formula  space group  method  remark  result
P4₂/nmc HfO₂(101) on top of Immm Rb₂PtS₂(011)  -  r²SCAN+rVV10 with HSE06 band edges  -  valence band lineup (HfO₂ measured from Rb₂PtS₂) -2.66 eV; conduction band lineup (HfO₂ measured from Rb₂PtS₂) 1.24 eV
cubic TiFeRuSn  F4̄3m, cubic  r2SCAN meta-GGA  -  Ti RMS displacement per axis at 0 K 0.040 Å; Fe RMS displacement per axis at 0 K 0.039 Å; Ru RMS displacement per axis at 0 K 0.032 Å; Sn RMS displacement per axis at 0 K 0.031 Å
tetragonal Fe₄CoRh₃  P4/mmm, tetragonal  r2SCAN meta-GGA  -  ε_1 at 633 nm 5.3; imaginary part of the dielectric function at 633 nm 24
WSe₂/PtSeS van der Waals heterostructure  -  r²SCAN+rVV10 with HSE06 band edges  this method failed a lab check: barrier for holes  valence band lineup (PtSeS measured from WSe₂) -1.363 eV
orthorhombic Li₂SnTeO₆  Pnn2, orthorhombic  r²SCAN+rVV10  -  bulk elastic modulus 114 GPa
K4Au6S5  P-62c  r²SCAN+rVV10 and r²SCAN  -  highest thickness-shear piezoelectric coupling K² 1.0 %; maximum effective transverse piezoelectric coefficient e_31,f 0.11 C/m2; (e_31,f²/ε)_max 0.2 GPa
cubic Gd₃Bi₅O₁₂  I4̄3m, cubic  r²SCAN and HSE06  -  frequency of the most intense IR-active phonon 400 cm-1; absolute infrared intensity of the most intense band 5864 km/mol; total infrared intensity 17883 km/mol; highest polar longitudinal optical phonon frequency 647 cm-1
rhombohedral Y₃Ag₄InS₈  R3̄m, rhombohedral  r²SCAN+rVV10  -  average on-site harmonic force constant for silver 22 N/m; average on-site harmonic force constant for yttrium 123 N/m; average on-site harmonic force constant for indium 91 N/m; average on-site harmonic force constant for sulfur 93 N/m
rhombohedral CrMnNi₄Sn₂  R3̄m, rhombohedral  r2SCAN meta-GGA  -  electric field gradient (EFG) V_zz at chromium nuclei -0.11 ×10²¹ V/m²; asymmetry parameter of the electric field gradient at Cr 0.00; magnitude of e²qQ/h at the Cr site 0.405 MHz; position of the highest-frequency peak in the chromium NQR spectrum 0.202 MHz; electric field gradient (EFG) V_zz at manganese nuclei 0.14 ×10²¹ V/m²; asymmetry parameter of the electric field gradient at Mn 0.00
non-crystalline La₀.₄₉Hf₀.₂₆Ba₀.₂₅O₁.₂₃N₀.₁₈  -  r²SCAN+rVV10  a learned potential made the glass  harmonic specific heat at 500 K 0.328 J g⁻¹ K⁻¹; harmonic specific heat at 600 K 0.335 J g⁻¹ K⁻¹
tetragonal Sr₄SnS₅  I4, tetragonal  r²SCAN+rVV10  -  P_sp 11.2 μC/cm2; barrier height for polarisation switching, upper bound 6.7 meV/atom; upper bound on the polar well depth 6.7 meV/atom; upper bound on the ideal switching field 5.9 MV/cm; total-energy difference E(nonpolar reference) − E(polar) 6.7 meV/atom
amorphous In60Zn21Hf19 oxide  -  r²SCAN with HSE06's shift  a learned potential made the glass  RI at 633 nm 2.094
monoclinic C₆H₁₂N₂O₆P₂Zn₂  P2₁/c, monoclinic  r²SCAN+rVV10  -  electric field gradient (EFG) V_zz at nitrogen nuclei -7.44 ×10²¹ V/m²; asymmetry parameter of the electric field gradient at N 0.13; magnitude of e²qQ/h at the N site 3.68 MHz; position of the highest-frequency peak in the nitrogen NQR spectrum 2.87 MHz; electric field gradient (EFG) V_zz at zinc nuclei 5.07 ×10²¹ V/m²; asymmetry parameter of the electric field gradient at Zn 0.69
non-crystalline Zr₀.₅₅Hf₀.₄₅O₂  -  r²SCAN+rVV10  a learned potential made the glass  ρ 7.137 g cm⁻³; elastic modulus (E) 133.742 GPa; ⟨CN_cation⟩ 6.420; average distance between bonded atoms 2.119 Å; formation energy per atom (E_form) -3.668 eV atom⁻¹
monoclinic La₂MoN₄  P2₁/c, monoclinic  r2SCAN meta-GGA  -  bulk/shear modulus ratio 2.27; P-wave velocity V_P 5.54 km/s; shear sound velocity 2.92 km/s; average acoustic velocity 3.26 km/s; Debye temperature T_D 385 K; theoretical minimum κ_L 0.99 W/(m K)
orthorhombic Rb₂Hg₂Bi  Immm, orthorhombic  r²SCAN+rVV10  -  interband contribution to ε_2 at 3 eV 8.4; interband contribution to ε_2 at 5 eV 2.6